DFT-r2SCAN run on AgPdSc₂ [#225] finished: theoretical band gap = 0.00 eV
DFT-r2SCAN run on Cu₅Sc₆ [#71] finished: DOS at E_F = 0.66 per eV per atom
r2SCAN + spin-orbit coupling run on BiLa₃O₃ [#12], mobile holes (h⁺) (remark: The undoped crystal's own electrons and holes change the coefficient by 10 μV/K or more up to 10¹⁸ per cm³ at 600 K and up to 10¹⁹ at 900 K, and the second set's often at heavier doping and lower temperature too. Those values hang on the gap, and on giving electrons and holes the same relaxation time. r2SCAN usually makes a gap too narrow. HSE06 gives these bands a gap of 0.89 eV) finished: maximum power factor divided by relaxation time at room temperature with a Seebeck coefficient magnitude of at least 100 μV/K = 16 ×10¹⁰ W/(m K² s)
Boltzmann equation in r2SCAN run on AgSc₃O [#140] (remark: without scattering by electrons; metallic, and in good metals electrons carry most of the heat; the lattice part leaves out scattering by electrons, so may be too high) finished: highest-to-lowest directional ratio of lattice thermal conductivity κ_l at room temperature obtained by solving the BTE with r2SCAN force constants = 1.18, minimum principal component of κ_ph(300 K) from the BTE at the r²SCAN level = 4.31 W/mK, orientation-averaged phonon thermal conductivity at room temperature from r²SCAN Boltzmann transport calculations = 4.57 W/mK
DFT-PBEsol run on Cd₂CaK₂Te₄ [#12] (remark: doubtful) finished: ε(0) = 12.4
DFT-r2SCAN run on A15 Nb₃Si [#223] finished: n(Nb 4d) per atom summed over filled states = 4.3, occupied Nb 4d band center relative to the Fermi level = -1.97 eV, n(Si 3p) per atom summed over filled states = 2.8, occupied Si 3p band center relative to the Fermi level = -3.29 eV
DFT-PBEsol run on ordered LaRh₂Ga₁.₅Al₀.₅ [#21], silicon atom occupying a gallium lattice site (Si(Ga)) (5-fold site), substituted fraction x = 1/9 finished: D(E) averaged from about 0.4 eV below to about 0.4 eV above E_F = 0.556 states/eV per atom
DFT-r2SCAN run on BaPdAl9 [P63/mmc] finished: absorption cross section per particle volume (C_abs/V) for a small sphere immersed in water, 400 to 700 nm = 8.4 μm²/μm³, absorption cross section per particle volume (C_abs/V) for a small sphere immersed in water, 700 to 1350 nm = 2.9 μm²/μm³
DFT-r2SCAN run on ScPtIn2 [Cmcm] finished: real part of the dielectric function at 633 nm = -0.52, imaginary part of the relative permittivity at 633 nm = 20
linear response in r2SCAN run on Cu₂LiSi [#225] finished: λ = 0.28
r2SCAN+rVV10 run on ordered CsMg₀.₅Hg₀.₅Br₃ [#225] finished: bulk modulus B_0 = 31 GPa
DFT-r2SCAN run on SnCu₂Pd₉ [#123] finished: average interband contribution to Im(ε) in the 800–2500 nm range = 60
r2SCAN shifted to the HSE06 gap run on AlBeAcO₄ [#82] finished: ordinary refractive index at 589 nm = 1.78, index of refraction for c-polarized light (589 nm) = 1.77
r2SCAN+U run on Fe2(SeO4)3 [P21/c] finished: hole effective mass at 7° from the normal to the bc plane = 9.9 m_0, hole effective mass along the b axis = 11 m_0, m_h* (7° from c) = 18 m_0
DFT-r2SCAN run on V₂NpLi₃S₆ [#12] finished: ΔH_f = -1.55 eV atom⁻¹
DFT-HSE06 run on Rb2PtCl4 [P4/mmm] finished: theoretical band gap = 3.50 eV
DFT-r2SCAN run on NiW₂P₄ (01-18) surface [#166], non-spin-polarized finished: E_surf = 1.57 J m-2
DFT-r2SCAN run on CrScPoO₆ [#163] finished: energy above hull (E_hull) = 150 meV atom⁻¹, energy of cohesion = 5.01 eV atom⁻¹, theoretical density = 6.31 g/cm3, formation energy with SOC = -1.962 eV atom⁻¹
DFT-r2SCAN run on Cs2KMg2F7 [I4/mmm] finished: effective mass of electrons in the (001) plane = 0.64 m_0, electron effective mass along [001] = 26 m_0
PET-OMat-S+D3(BJ) (machine-learned potential) run on Al₄Ga₃P₇ [#146], neutral phosphorus-on-aluminum antisite defect (P(Al)) (site 2 of 2), 28-atom host supercell, chemical potentials taken from the elemental phases finished: formation energy E_f = 2.92 eV
DFT-r2SCAN run on GaFe₅ [#65] finished: theoretical density = 7.99 g/cm3
r2SCAN+rVV10 run on C20H14MnO10 [P-1] finished: elastic constant C45 = 5.2 GPa, elastic constant C46 = -1.6 GPa, elastic constant C56 = -3.8 GPa
DFT-r2SCAN run on W₄Nb₃ [#166], neutral niobium-on-tungsten antisite defect (Nb(W)) (next to 4 Nb and 4 W), periodic cell with 28 atoms finished: mean outward displacement of first-shell atoms from the defect site = 0.018 Å, maximum change in position of a host atom = 0.024 Å
DFT-r2SCAN run on PtFeSc₂C [#123] finished: ΔH_f = -0.71 eV atom⁻¹
r2SCAN+D3(BJ)+SOC run on Zn₂Pd₅Mg (100) surface [#139], 4.1 Å thick film finished: D(E) averaged from about 0.2 eV below to about 0.2 eV above E_F = 0.183 states/eV per atom
DFT-r2SCAN run on ZnAg₂Sr [#62] finished: electric field gradient V_zz at Sr = 3.80 ×10²¹ V/m², Sr quadrupolar asymmetry parameter η_Q = 0.79, abs(C_Q) for Sr = 28.0 MHz, highest pure quadrupole resonance frequency of strontium = 4.43 MHz, electric field gradient V_zz at Ag = -7.36 ×10²¹ V/m², Ag quadrupolar asymmetry parameter η_Q = 0.97
r2SCAN+rVV10 run on CrBa₂S₄ [#62] finished: effective DOS N_v (T = 300 K) = 3.8e+19 per cm³, E(VB) − E(VB−1) in the spin channel of the valence-band maximum = 0.00 eV, depth of the opposite-spin valence-band top below the VBM = 0.98 eV
DFT-r2SCAN run on LiH₂PO₃ [#33] finished: Raman shift of the strongest line = 2505 cm⁻¹, area percentage of the strongest Raman peak = 24, scattering efficiency of the most intense Raman band = 63 ×10⁻⁹ per cm per sr, spectrally integrated Raman efficiency (all bands) = 270 ×10⁻⁹ per cm per sr, average high-frequency dielectric constant ε_∞ = 2.33
DFT-r2SCAN run on CaMo3P [P-3m1] finished: atomic volume = 19.0 Å³/atom
DFT-HSE06 run on CaFeSiO₄·H₂O [#9] finished: theoretical smallest valence-to-conduction band separation at the same k-point = 3.37 eV
r2SCAN + spin-orbit coupling run on Na₆SbO₅I [#216] finished: VB spin splitting = 23 meV, energy separation of the spin-split conduction bands = 0.00 meV
HISS run on Al₅TaTi₄ (110) surface [#123], 4.0 Å thick film finished: work function φ = 4.11 eV